Calculated properties

* C10H18P2Sn (#15): r²SCAN+SOC r2SCAN E_g w/ SOC 2.62 eV
* AuLuSi (#186): MACE-MPA-0 (machine-learned potential) c44 70.94 GPa, Poisson's ratio (Voigt–Reuss–Hill average) 0.278, longitudinal wave velocity of the polycrystalline aggregate 3.751 km/s, polycrystalline transverse sound velocity 2.079 km/s, Debye characteristic temperature from elastic data 258.3 K
* GaHf3N (#63): r2SCAN meta-GGA mass density 12.60 g/cc, cohesive energy per atom 6.47 eV/atom, D(E_F) 0.472 per eV per atom
* ErB2C2 (#127): r²SCAN+SOC (remark: The undoped crystal's own electrons and holes change the coefficient by 10 μV/K or more up to 10²¹ per cm³ at 300 K, up to 10²¹ at 600 K and up to 10²¹ at 900 K, and the second set's often at heavier doping and lower temperature too. Those values, of which some even have their sign reversed, hang on the overlap, and on giving electrons and holes the same relaxation time. r2SCAN can close a real gap. In the DFT code and without spin-orbit coupling, HSE06 gives these bands no gap) intrinsic σ/τ at 300 K 580 ×10¹⁸ per Ω m s, intrinsic σ/τ at 600 K 570 ×10¹⁸ per Ω m s, intrinsic σ/τ at 900 K 570 ×10¹⁸ per Ω m s
* dolomite-type BaSnB2O6, mobile electrons: r²SCAN+SOC thermopower at 600 K for a doping level of 1e+18 cm⁻³ -550 μV/K, thermopower at 600 K for a doping level of 1e+19 cm⁻³ -353 μV/K, thermopower at 600 K for a doping level of 1e+20 cm⁻³ -173 μV/K, thermopower at 600 K for a doping level of 1e+21 cm⁻³ -58 μV/K
* Am3Na5O8 (#166): r2SCAN meta-GGA local magnetic moment on Am 4.94 μB
* Cu4ZrSc5 (#123): r2SCAN meta-GGA elastic stiffness C11 140 GPa, elastic stiffness C12 61.6 GPa, elastic stiffness C13 60.4 GPa, elastic stiffness C33 135 GPa, elastic stiffness C44 50.2 GPa, elastic stiffness C66 42.7 GPa
* Pd8Sn2Sb (C2/m), 119Sn Mössbauer spectrum: r2SCAN meta-GGA δ(Sn) relative to CaSnO3 or SnO2 1.58 mm/s, Mössbauer quadrupole splitting of tin -0.76 mm/s, electric field gradient (EFG) V_zz at tin nuclei 8.45 ×10²¹ V/m², η_Q(Sn) 0.73
* Ce6SbS12 (#148): r²SCAN+rVV10 shortest Sb–S bond length 2.58 Å, shortest Ce–S bond length 2.76 Å
* ordered Sr0.5Ca0.5H2 (#62): r2SCAN meta-GGA formation energy -0.65 eV/atom
* La3ScSb2 (Immm): r²SCAN+rVV10 unscreened plasma frequency 2.44 eV, root-mean-square Fermi velocity 2.87 ×10⁵ m/s, resistivity–mean free path product (ρλ) 26.2 ×10⁻¹⁶ Ω m², ω_p,min 1.81 eV, largest principal plasma frequency 2.83 eV, figure of merit ρλ along the optimal transport axis 19.4 ×10⁻¹⁶ Ω m²
* TaHf3Sc3N8 (#166): r2SCAN meta-GGA Sc 3d partial density of states at the Fermi level per eV per Sc atom 0.25, Hf 5d partial density of states at the Fermi level per eV per Hf atom 0.26, Ta 5d partial density of states at the Fermi level per eV per Ta atom 0.15, N 2p partial density of states at the Fermi level per eV per N atom 0.053
* GaNiYb (#62): r2SCAN meta-GGA electric field gradient (EFG) V_zz at nickel nuclei 3.08 ×10²¹ V/m², η_Q(Ni) 0.38, magnitude of e²qQ/h at the Ni site 12.1 MHz, position of the highest-frequency peak in the nickel NQR spectrum 6.18 MHz, electric field gradient (EFG) V_zz at gallium nuclei 3.95 ×10²¹ V/m², η_Q(Ga) 0.69
* TiMg6O8 (#225), substitutional chlorine impurity at the oxygen site, Wyckoff 24e, x = 0.23, y = 0, z = 0: HSE06 hybrid DFT transition level ε(1+/0) measured from the VBM 4.12 eV, transition level ε(1+/0) measured down from the CBM 1.35 eV
* Ca3Pd8Sb (R3m), 121Sb Mössbauer spectrum: r2SCAN meta-GGA Sb Mössbauer isomer shift with respect to InSb -1.33 mm/s, Sb quadrupole coupling constant -1.34 mm/s, electric field gradient (EFG) V_zz at antimony nuclei 3.05 ×10²¹ V/m², η_Q(Sb) 0.00
* Ta3Cu6La3Ba6O25 (#47): r2SCAN meta-GGA net spin moment 0.00 Bohr magnetons per atom
* CdI2-type hafnium(IV) telluride: HSE06 hybrid DFT calculated band gap E_g 0.00 eV
* Zr6CBr12 (#148): r²SCAN+rVV10 basal-plane hole effective mass 39 m0, c-axis hole effective mass 0.82 m0
* Sr2In2Bi2P (C2/m): r²SCAN+rVV10 unscreened Drude plasma energy 4.39 eV, minimum principal-axis bare plasma energy ħω_p,min 1.09 eV, lowest bulk plasmon energy 11.80 eV, total solar absorptance of an opaque surface 43 %, spectral extent of optical hyperbolicity 0.80 eV
* 2H-CuAlO2 (P63/mmc), Si on Al's site: r²SCAN with HSE06 band edges transition level ε(1+/0) measured from the VBM 3.37 eV, transition level ε(1+/0) measured down from the CBM 0.12 eV
* Fr3MoCl6 (P-31c): r²SCAN+U+rVV10 magnitude of e²qQ/h at the Cl site 20.8 MHz, position of the highest-frequency peak in the chlorine NQR spectrum 10.4 MHz
* Y2Cu2O2TeSe (P4mm): r²SCAN+SOC thermoelectric power of the undoped crystal parallel to the a axis at 900 K -48 μV/K, Seebeck coefficient S_c of the undoped material at 900 K -820 μV/K
* BiLi4Cs2As (#25): r²SCAN+rVV10 electric field gradient (EFG) V_zz at bismuth nuclei -19.0 ×10²¹ V/m², η_Q(Bi) 0.95, magnitude of e²qQ/h at the Bi site 193 MHz, position of the highest-frequency peak in the bismuth NQR spectrum 29.7 MHz, electric field gradient (EFG) V_zz at arsenic nuclei 4.09 ×10²¹ V/m², η_Q(As) 0.34
* Cs3KI4 (Cmmm): r²SCAN shifted to the HSE06 gap+SOC a-axis refractive index at 589 nm 1.75, refractive index along the b axis at 589 nm 1.74, refractive index at 589 nm for light polarized along c 1.74
* Bi2Mg2Sr (#164), 600 K: r²SCAN+rVV10 lattice thermal conductivity (κ_l) along [100] 2.6 W/mK, κ_L along b 2.6 W/mK, lattice thermal conductivity along [001] 2.5 W/mK
* NpCsCl6 (#166): r²SCAN+rVV10 energy offset ΔE to the next same-spin valence band 0.22 eV
* Co2PtNi2Al5 (Amm2): DFT (PBEsol) density of states within about 0.2 eV of the Fermi energy 0.519 states/eV per atom, spin polarization around the Fermi energy 1.01 %, maximum spin magnetic moment on a single atom 0.211 μB
* MnMoVTi (#99): r2SCAN meta-GGA absorption cross section per particle volume (C_abs/V) for a small sphere immersed in water, 400 to 700 nm 11 μm²/μm³, absorption cross section per particle volume (C_abs/V) for a small sphere immersed in water, 700 to 1350 nm 3.7 μm²/μm³
* TaKSiO5 (#15): r2SCAN meta-GGA formation energy -2.93 eV/atom
* C5H7Br2ClN2O (#14): r²SCAN+rVV10 shifted to the HSE06 gap optical absorption edge at 1 μm⁻¹ (direct transitions only) 3.67 eV, calculated absorption onset energy minus bandgap 0.31 eV, optical absorption edge at 10 μm⁻¹ (direct transitions only) 3.74 eV, α_direct at λ = 589 nm 0.00 per μm, theoretical maximum power conversion efficiency of a 0.5 μm thick solar cell from direct absorption 1.0 %
* copper(II) tantalate (CuTa2O6) (#136), (001)-oriented surface, outermost layer a half-occupied layer of CuO2, subsurface TaO2: r2SCAN meta-GGA surface energy per unit area 1.42 J m⁻²
* ordered Sn0.375Ge0.25Si0.375 (#156), external pressure of 1 GPa: r²SCAN+rVV10 density of states within about 0.2 eV of the Fermi energy 0.150 states/eV per atom